HSE06+D3 run on PbBi7O8Cl8 (space group I4mm) finished: formation enthalpy = -1.3 eV atom⁻¹
DFT (PBEsol) run on LiSr4TaNb2O12 (space group I4/mmm) finished: formation enthalpy = -2.9 eV atom⁻¹
HSE06 hybrid DFT run on Y9Sb7O24 (space group R3m) finished: computed min. direct gap = 3.88 eV, computed E_g (with SOC) = 3.87 eV
r2SCAN meta-GGA run on CaAuSb (space group P63mc) finished: average Bader charge of Ca = 1.46 e, average Bader charge of Au = -0.94 e, average Bader charge of Sb = -0.52 e
r2SCAN meta-GGA run on Mn3Bi2Se2 (space group C2/m) finished: density of states at the Fermi level with spin-orbit coupling = 0.36 per eV per atom
r2SCAN meta-GGA run on KNa4GaO4 (space group Pbca) finished: average Bader charge of K = 0.80 e, average Bader charge of Na = 0.85 e, average Bader charge of Ga = 1.75 e, average Bader charge of O = -1.49 e
r2SCAN meta-GGA run on zincblende BeO (remark: without LO-TO splitting) finished: highest-frequency Γ mode without LO–TO splitting = 727 cm⁻¹; vs measured: BeO (bromellite, P63mc): highest zone-centre phonon 1097 cm⁻¹ (Raman)
r2SCAN meta-GGA run on Pt5Cu4Al (space group P4/mmm) finished: 5d orbital population per Pt atom (occupied states) = 9.2, occupied Pt 5d band centre relative to E_F = -3.22 eV, 3d orbital population per Cu atom (occupied states) = 9.7, occupied Cu 3d band centre relative to E_F = -2.27 eV, 3p orbital population per Al atom (occupied states) = 2.2, occupied Al 3p band centre relative to E_F = -5.10 eV
r2SCAN meta-GGA run on LuCuGa2 (space group Cmcm) finished: (ρλ)_max (worst transport axis) = 18.2 ×10⁻¹⁶ Ω m²
r2SCAN+rVV10 run on Ca2SnI6 (space group P-31m) finished: electron density-of-states effective mass = 2.2 m₀, effective density of states in the conduction band at 300 K = 8.1e+19 per cm³, spacing of the two lowest CBs = 0.00 eV, effective mass of a hole (m*_h) = 1.1 m₀, hole density-of-states effective mass = 1.1 m₀, hole effective density of states (Nv) at 300 K = 3e+19 per cm³
r2SCAN meta-GGA run on Zr2Co3Ge (space group R-3m) finished: imaginary dielectric function ε_2 (interband only) at 3 eV = 16, imaginary dielectric function ε_2 (interband only) at 5 eV = 9.3
r2SCAN with HSE06 band edges run on AgCuCdSiS4 (space group I-4), V_Si, growth conditions giving the lowest defect formation energy finished: defect formation energy of the +2 charge state for E_F at the valence band edge = 2.24 eV, defect formation energy of the +1 charge state for E_F at the valence band edge = 3.05 eV, defect formation energy of the -4 charge state for E_F at the valence band edge = 10.13 eV
r2SCAN meta-GGA run on SrSiTeO6 (space group P-6c2) finished: computed direct gap E_g,dir = 4.439 eV
r2SCAN meta-GGA run on TiCrMnC (space group P4/nmm) finished: formation enthalpy = -0.5 eV atom⁻¹
r2SCAN with HSE06 band edges run on Hf3ZrO8 (space group P1), F on O's site, site 1a at 0.34 0.64 0.6 finished: zero-phonon line for hole capture in charge state 0 = 5.07 eV, reorganization energy for hole capture by the q = 0 defect = 0.88 eV, avg. phonon energy (h⁺ capture at q = 0) = 67 meV, lower bound to the Huang-Rhys S factor for hole capture at a centre in charge state 0 = 13.0, classical hole capture barrier (q = 0) = 5.04 eV, luminescence band maximum for radiative capture of a hole by the defect with charge 0 = 4.20 eV
r2SCAN meta-GGA run on NaNi4S2 (space group Cmmm) finished: magnetization M = 0.0 μB per atom
HSE06+SOC run on ScSnSe3 (space group Cmc21), positive charge carriers (holes) finished: thermoelectric power at 300 K and a carrier density of 1e+18 cm⁻³ = 2 μV K⁻¹, thermoelectric power at 300 K and a carrier density of 1e+19 cm⁻³ = 2 μV K⁻¹, thermoelectric power at 300 K and a carrier density of 1e+20 cm⁻³ = 2 μV K⁻¹, thermoelectric power at 300 K and a carrier density of 1e+21 cm⁻³ = -1 μV K⁻¹
HSE06+SOC run on SrCaZnAsP (space group Cmc21), free carriers (electrons) finished: (PF/τ)_max (600 K, abs(S) ≥ 100 μV/K) = 11 ×10¹⁰ W/(m K² s), (PF/τ)_max (900 K, abs(S) ≥ 100 μV/K) = 22 ×10¹⁰ W/(m K² s)
DFT (PBEsol) run on Sr8RuPt3 (space group Pm-3m) finished: lowest q = 0 optical phonon frequency ν_opt (minus sign if imaginary) = -28.25 cm⁻¹
r2SCAN meta-GGA run on Sc3Ru3As2P (space group P-62m) finished: single-crystal elastic constant C11 = 311 GPa, single-crystal elastic constant C12 = 108 GPa, single-crystal elastic constant C13 = 103 GPa, single-crystal elastic constant C33 = 291 GPa, single-crystal elastic constant C44 = 95.7 GPa
r2SCAN meta-GGA run on Sr2Pt3CuSb4 (space group P-4m2) finished: mass density = 9.38 g/cm³
r2SCAN meta-GGA run on Pt5Cu2Sn (space group Pbam) finished: V_zz at the Cu nucleus = -1.57 ×10²¹ V/m², EFG asymmetry parameter η at the Cu site = 0.98, magnitude of C_Q(Cu) = 8.33 MHz, Cu NQR frequency ν_NQR (highest line) = 4.78 MHz, V_zz at the Sn nucleus = -9.60 ×10²¹ V/m², EFG asymmetry parameter η at the Sn site = 0.48
r2SCAN+rVV10 run on Y8PtAs3Te4 (space group R-3m) finished: magnetisation μ_0M = 0.042 T, spin polarization of the density of states at the Fermi level = -24 %
r2SCAN meta-GGA run on K2BaMgP2 (space group P-4m2) finished: computed direct gap E_g,dir = 1.169 eV